GeNTi3 (space group Cmcm, no. 63), gap: HSE06; r2SCAN, with independent particles; layer thickness d (OD = 3, λ = 193 nm) 50 nm; optical constant n of the film at a wavelength of 193 nm 2.03; thin-film extinction coefficient (k) at λ = 193 nm 2.09